Computed values

formula, space group, theory, result
YB₃C₃, No. 223, HSE, unit-cell volume 109.1 Å³; number of formula units Z 2
AlHf₂N, No. 71, r²SCAN+SOC, unit-cell volume 125.4 Å³; number of atoms in the cell 8
YAl2InN4, Cmmm, revTPSS, unit-cell volume (16 atoms) 183.5 Å³
PdNi8CuSn2, P3m1, r²SCAN+rVV10, unit-cell volume 147.2 Å³; number of atoms in the cell 12
Fe₂V₃C₂, No. 139, GGA-PBEsol, unit-cell volume (Z = 2) 138.0 Å³
Al₂GaP₃, No. 36, r²SCANh, unit-cell volume (Z = 4) 489.4 Å³
CrWO4, Cmmm, r²SCAN+U, unit-cell volume (Z = 2) 128.3 Å³
Cu₂InKO₄, No. 38, PBE+D3, unit-cell volume (Z = 2) 214.0 Å³
TlAsTeO6, P312, r²SCAN, unit-cell volume (9 atoms) 139.4 Å³
NiAl4Ge, P4/mmm, GGA-PBEsol, unit-cell volume (6 atoms) 99.94 Å³
monoclinic Cu₂SiS₃, No. 9, PET-MAD-S 1.6 (machine-learned potential), unit-cell volume 418.5 Å³; number of atoms in the cell 24; volume per atom 17.44 Å³
ScClIBr, C2, rev-vdW-DF2, unit-cell volume 520.8 Å³; number of atoms in the cell 16